Simulation summary

Mn1 V2 [I4/mmm] by HSE06 (remark: doubtful: it includes the strain energy of another functional's geometry) -> ΔEf 0.24 eV per atom
Cd1 O6 Pt1 Sn2 [Cmmm], +0.75% [001] uniaxial strain by PBEsol -> lowest zone-center optical phonon frequency (negative if imaginary) 60.80 cm-1
Ag2 Se2 Te1 [C2/m] by HSE06 -> computed E_gap 0.00 eV
Na3Sc3CrTe8 [R-3m] by r2SCAN+rVV10 -> absolute value of the nuclear quadrupole coupling constant of scandium 4.41 MHz, highest nuclear quadrupole resonance frequency of scandium 0.891 MHz, Vzz(Cr) -1.45 ×10²¹ V/m², EFG asymmetry parameter η at the Cr site 0.00, absolute value of the nuclear quadrupole coupling constant of chromium 5.28 MHz, highest nuclear quadrupole resonance frequency of chromium 2.64 MHz
Mn5 O8 Zn3 [P1] by r2SCAN+U -> computed Eg^dir 0.88 eV
pyrochlore Lu₂Pt₂O₇, -3.6% (111) biaxial strain by HSE06+BSE (remark: doubtful) -> electron–hole binding energy of the lowest direct excitonic state 0.845 eV
ordered Hf₀.₂₅Ti₀.₇₅Mn [P4/mmm] by r2SCAN -> Fermi-level DOS projected onto Hf 5d orbitals (per eV per Hf atom) 0.73, Fermi-level DOS projected onto Ti 3d orbitals (per eV per Ti atom) 1.02, Fermi-level DOS projected onto Mn 3d orbitals (per eV per Mn atom) 1.03
Ag1 Au1 Co4 Hf2 [I4/mmm] by LDA -> total magnetic moment per atom 0.19 μ_B/atom
ordered Sn₀.₁₂₅Ge₀.₈₇₅ [P-43m] by r2SCAN+rVV10 -> crystal elongation from the Wulff construction 1, flatness of the Wulff construction 1, average surface energy γ_avg of the Wulff particle 1.121 J/m^2, formation energy E_f of 5 nm NPs 0.241 eV per atom, sphericity of the equilibrium crystal shape 0.98
VRh4Ir [Cmmm] by r2SCAN -> computed E_gap 0.00 eV
Ac2 Rb3 Te6 Y1 [C2/m] by r2SCAN+rVV10 -> computed E_gap 2.01 eV
SrRhPdSn2 [P4/nmm] by r2SCAN -> modulus of elasticity in shear 34.9 GPa, elastic modulus 92.5 GPa, transverse contraction ratio 0.33, theoretical density 7.84 g/cm^3, inverse volume compressibility 88.7 GPa, universal anisotropy factor AU 0.16